Calculations on BaCoSb2 (Cmcm, orthorhombic) with r2SCAN+rVV10 yield a mean Bader charge (Ba) of 1.24 e, a mean Bader charge (Co) of -0.17 e and a mean Bader charge (Sb) of -0.53 e.

With r²SCAN, we obtain for BaCa2V2O8 (R-3, rhombohedral) (at 600 K) a frequency below which heat is carried in 100 nm grains (50%) of 98 cm-1 and a frequency below which heat is carried in 100 nm grains (90%) of 806 cm-1.

With r2SCAN+rVV10, we obtain for SrIr (P63/mmc, hexagonal) a unscreened plasma energy of free electrons of 3.18 eV, a least unscreened plasma energy over polarisations of 0.96 eV, a lowest plasmon of 6.12 eV, a sunlight absorbed by an opaque piece of 56 %, a daylight through a 10 nm film of 41 % and a width of hyperbolic range of 0.13 eV.

Calculations on RbLiNpTe3 (Cmcm, orthorhombic) with r2SCAN+rVV10 yield an energy of formation of -1.22 eV per atom.

With r²SCAN, we obtain for Zr6RhAu5 (C2/m, monoclinic) a nearest neighbours (Zr–Rh) of 2.82 Å and a nearest neighbours (Zr–Au) of 2.87 Å.

With r2SCAN+rVV10, we obtain for Pt3Sn(111)/CaSnO3(001) a spacing of 1.79 Å.

Calculations on SrBON (P21/c, monoclinic) (at 300 K) with r²SCAN yield a lattice thermal conductivity within one 100 nm grain (a) of 1.7 W/(m K), a lattice thermal conductivity within one 100 nm grain (b) of 2.3 W/(m K) and a lattice thermal conductivity within one 100 nm grain (c) of 1.4 W/(m K).

With r²SCAN, we obtain for TaNb5C6 (C2/m, monoclinic) a mean Bader charge (Ta) of 2.04 e, a mean Bader charge (Nb) of 1.84 e and a mean Bader charge (C) of -1.87 e.

With r²SCAN, we obtain for VPd9Al2 (P4/mmm, tetragonal) a mean Bader charge (V) of 1.31 e, a mean Bader charge (Pd) of -0.53 e and a mean Bader charge (Al) of 1.71 e.

With r2SCAN+rVV10 with HSE06 band edges, we obtain for a PtSe2(0001)/SrNiF6(11-20) stack (remark: this method failed a lab check: a barrier's change between two metals on one substrate) an electron barrier of 0.537 eV and a hole barrier of 3.30 eV.

With PBEsol+SOC, we obtain for Hf6RhSb2 (P-62m, hexagonal) a superconducting gap of 0.016 meV, a London penetration depth of 68 nm, a coherence length of 3900 nm, a Sommerfeld coefficient with phonon enhancement of 16 mJ/(K² mol of formula units), a states of both spins at Fermi level of 0.55 per eV per atom and a plasma energy of 3.4 eV.

With r²SCAN, we obtain for Ba2AgAu4Sn3 (P-4m2, tetragonal) an absorption of a small sphere in water (400 to 700 nm) of 22 μm²/μm³ and an absorption of a small sphere in water (700 to 1350 nm) of 6.9 μm²/μm³.

Calculations on the (110) surface of SnCdSe2 (P4/mmm) (5.8 Å film) with r²SCAN yield a density of states within about 0.2 eV of the Fermi level of 0.212 states/eV per atom.

Calculations on P-6m2 ZrTe(10-10) on Cmm2 V2MoO8(010) with r2SCAN+rVV10 yield a shortest distance across of 3.19 Å and an interface dipole of -1.49 eV.

Calculations on NbPdGa (I4mm, tetragonal) with r²SCAN yield an energy of formation of -0.47 eV per atom.

Calculations on Rb2ZrAt6 (Fm-3m, cubic) with r2SCAN+rVV10 yield an energy of formation of -1.14 eV per atom.

With r2SCAN with HSE06 band edges, we obtain for Zn-site In (In_Zn) in smithsonite (ZnCO3) (R-3c, rhombohedral) (in the growth that favours it most) (remark: further charges may be stable) a formation energy with Fermi level in mid gap of 0.18 eV.

Calculations on AgZnCoF6 (Cc, monoclinic) with r2SCAN+U yield an energy of formation of -2.08 eV per atom.

With HSE06, we obtain for S-site Se (Se_S) in K2MoO3S (P-1, triclinic) (1 in 4) a lattice constant a of 6.229 Å, a lattice constant b of 7.227 Å, a lattice constant c of 7.834 Å, a mean distance from the doped site to its nearest neighbour of 2.370 Å and a change in volume per atom of 1.352 %.

Calculations on Sc4PdZnGa2 (R-3m, rhombohedral) with r²SCAN yield a reflectance (450 nm) of 44 %, a reflectance (550 nm) of 47 %, a reflectance (633 nm) of 49 % and a reflectance (650 nm) of 49 %.

Calculations on O-site Cl (Cl_O) in AuSeO3 (P-1, triclinic) (site 2i at 0.39 0.06 0.82) with HSE06 yield a transition level above valence band (+1/0) of 1.31 eV and a transition level below conduction band (+1/0) of 0.97 eV.

Calculations on Zn-site Cr (Cr_Zn) in Ba2ZnO3 (C2/c, monoclinic) (in the growth that favours it most) with r2SCAN with HSE06 band edges yield a formation energy with Fermi level in mid gap of 0.11 eV.

Calculations on sodium electro-sodalite (Na4Al3Si3O12) (at 600 K) with r²SCAN yield a median free path (heat carriers) of 30 nm, a median speed (heat carriers) of 3.2 km/s and a median lifetime (heat carriers) of 6.5 ps.

Calculations on CaIr2P2(0001)/Er2O2Se(0001) with r2SCAN+rVV10 with HSE06 band edges (remark: 4f levels left out) yield a valence offset (film less substrate) of 0.67 eV and a conduction offset (film less substrate) of -1.63 eV.

With r²SCAN, we obtain for Ca2LaGaN (P4/mmm, tetragonal) a density of 4.22 g/cm³.

With r²SCAN, we obtain for TaNiRuPd (Pmmm, orthorhombic) an electrons per atom (filled shells, Ta 5d) of 3.8, a band centre from the Fermi level (filled shells, Ta 5d) of -3.32 eV, an electrons per atom (filled shells, Ni 3d) of 8.8, a band centre from the Fermi level (filled shells, Ni 3d) of -2.01 eV, an electrons per atom (filled shells, Ru 4d) of 7.4 and a band centre from the Fermi level (filled shells, Ru 4d) of -2.64 eV.

Calculations on rutile VO2 (P42/mnm) (at 2.5 GPa) with BLYP yield a calculated band gap of 0.00 eV. Experimentally, VO2 (monoclinic M) at ambient pressure has a band gap of 0.7 eV (approximate, insulating low-temperature phase).

With r2SCAN+U, we obtain for NaAc3Co2O9 (P321, trigonal) an energy above hull of 13 meV/atom, a density of 8.78 g/cm³ and a formation energy with spin-orbit coupling of -2.514 eV/atom.

With r²SCAN, we obtain for PrZn2Al2 (I4/mmm, tetragonal) an interband ε2 (0.5 eV) of 36, an interband ε2 (0.75 eV) of 30, an interband ε2 (1 eV) of 27, an interband ε2 (1.25 eV) of 32, an interband ε2 (1.5 eV) of 28 and an interband ε2 (2 eV) of 23.

Calculations on Y3Rh2Ge2 (Pbcm) with r²SCAN yield a nearest neighbours (Rh–Ge) of 2.54 Å, a nearest neighbours (Y–Rh) of 2.88 Å and a nearest neighbours (Y–Ge) of 2.98 Å.

Calculations on La5B4N9 (Pbcm) with r2SCAN+SOC yield a undoped Seebeck coefficient with scattering by density of states (900 K) of -477 μV/K.

Calculations on ordered In0.25Al0.75P (Pm, monoclinic) with PET-OMAD-S (machine-learned potential) (remark: without LO-TO splitting) yield a top optical phonon of 436 cm⁻¹.